We ran r2SCAN on Zn5Pd6Rh (Cmmm) and found that its plasma frequency is 3.88 eV, its rms Fermi velocity is 4.30 ×10⁵ m/s, its resistivity times mean free path is 16.0 ×10⁻¹⁶ Ω m², its lowest plasma frequency is 3.17 eV, its highest plasma frequency is 4.34 eV and its resistivity times mean free path along best axis is 12.7 ×10⁻¹⁶ Ω m².
We ran r2SCAN on Ga8ZnAg6 (R-3) and found that its permittivity at 633 nm (ε1) is -19 and its permittivity at 633 nm (ε2) is 30.
We ran r2SCAN+SOC on electron transport in C4H9NaO7 (P-1) and found that its Seebeck coefficient at 900 K (doping 1e+18 per cm³) is -732 μV/K, its Seebeck coefficient at 900 K (doping 1e+19 per cm³) is -534 μV/K, its Seebeck coefficient at 900 K (doping 1e+20 per cm³) is -334 μV/K and its Seebeck coefficient at 900 K (doping 1e+21 per cm³) is -128 μV/K.
We ran r2SCAN+rVV10 on ZrSeCl (Pmmn) and found that its wavelength (dip in reflectance) is 510 nm and its reflectance (dip in reflectance) is 17 %.